According to r²SCAN+rVV10, NiIn2Se4 (P1) has a bulk-to-shear modulus ratio of 2.27, a longitudinal sound velocity vL of 3.33 km/s, a transverse elastic wave velocity vt of 1.75 km/s, a Debye velocity of 1.96 km/s, a Debye temperature (ΘD) of 197 K and a minimum lattice thermal conductivity κ_min of 0.43 W/(m·K).